Simulation summary

orthorhombic Cr2Te2BrI (Pmm2, orthorhombic), isolated sheet, thickness 1 layer | r2SCAN+rVV10 (remark: doubtful) | E_vac − EF 5.86 eV
Cr5B3(101) (I4/mcm) covered by Pt(100) (Fm-3m) | r2SCAN+rVV10 | W_sep 5.72 J m⁻² | shortest nearest-neighbour distance across the interface 2.03 Å | V_CPD 1.30 eV
orthorhombic Gd2GeO5 (Pnma, orthorhombic) | r2SCAN meta-GGA | b-axis hole effective mass 2.5 mₑ | mh* along c 5.5 mₑ
Ta2Pd (Fmmm) | PET-MAD-S 1.6 (machine-learned potential) | V/N 16.7 Å³ per atom
monoclinic TiHfS4 (C2/m, monoclinic), conduction electrons | r2SCAN with spin–orbit coupling (remark: The undoped crystal's own electrons and holes change the coefficient by 10 μV/K or more up to 10¹⁹ per cm³ at 600 K and up to 10²⁰ at 900 K, and the second set's often at heavier doping and lower temperature too. Those values, of which some even have their sign reversed, hang on the gap, and on giving electrons and holes the same relaxation time. r2SCAN usually makes a gap too narrow. HSE06 gives these bands a gap of 1.09 eV) | 900 K Seebeck coefficient when doped to 1e+18 carriers per cubic centimeter 60 μV K⁻¹ | 900 K Seebeck coefficient when doped to 1e+19 carriers per cubic centimeter -106 μV K⁻¹ | 900 K Seebeck coefficient when doped to 1e+20 carriers per cubic centimeter -343 μV K⁻¹ | 900 K Seebeck coefficient when doped to 1e+21 carriers per cubic centimeter -179 μV K⁻¹
trigonal Sn2Mg2CaSr (P3m1, trigonal) | r2SCAN meta-GGA | V/N 28.3 Å³ per atom
stannite Cu2ZnSiTe4 (I-42m), +3% biaxial strain in the (110) plane, other dimensions held | evGW0@r2SCAN | calculated min. direct gap 0.654 eV; vs measured: unstrained Cu2ZnSiTe4 (tetragonal, I-42m): band gap 1.47 eV
C7H4OCl2 (P21) | r2SCAN+rVV10 | Pugh's ratio B/G 3.00 | speed of sound (longitudinal) 3.29 km s⁻¹ | transverse wave speed cT 1.58 km s⁻¹ | average speed of sound 1.78 km s⁻¹ | Debye temperature TD 231 K | κL,min 0.68 W/(m K)
ZrNbNi2Ge4 (P4mm) | r2SCAN meta-GGA | shear modulus 92.6 GPa | elastic modulus 230 GPa | Poisson's ratio ν 0.24 | ρ_calc 7.93 g/cm³ | bulk modulus B 147 GPa | universal anisotropic index 0.37
triclinic IrNi9Ta2 (P-1, triclinic) | r2SCAN meta-GGA | main component Vzz of the EFG tensor at Ta 3.55 ×10²¹ V/m² | size of the Ta NMR quadrupolar coupling CQ 272 MHz | highest Ta NQR frequency 53.6 MHz
hexagonal Mn3Ir3CrV (P-6m2, hexagonal), uniaxial strain ∥ [11-20]: +1% | SevenNet-l3i5 (machine-learned potential) | lowest optical-branch frequency at the BZ center (negative for an imaginary mode) -36.66 cm^-1
Sr2EuAsCl3 (P4/mmm) | r2SCAN+rVV10 | in-plane (ab) electron effective mass 0.62 mₑ | electron m* (∥ c) 0.28 mₑ
FrAs4O6Br (P6/mmm) | r2SCAN+rVV10 | calculated smallest valence-to-conduction band separation at the same k-point 3.85 eV | calculated band gap in the presence of spin-orbit coupling 3.50 eV | calculated direct gap Eg,dir with spin-orbit coupling included 3.83 eV
monoclinic Cu2Sr4O7 (P21/c, monoclinic) | r2SCAN meta-GGA | separation between the self-trapped electron level and the bottom of the conduction band 0.39 eV | energy gain on self-trapping of an excess electron 0.13 eV | self-trapping energy EST of an electron polaron on a metal or metalloid atom 0.13 eV
InGaP2(112) (P-4m2) [zincblende (110)] covered by CuBSe2(101) (I-42d) | r2SCAN+rVV10 | W_sep 1.01 J m⁻² | shortest nearest-neighbour distance across the interface 2.16 Å | interfacial dipole shift -0.05 eV
CsZn2I5 (C2) | DFT (PBEsol) | lowest optical-branch frequency at the BZ center (negative for an imaginary mode) 22.38 cm^-1 | mean clamped-ion dielectric constant 4.077 | directionally averaged long-wavelength refractive index 2.019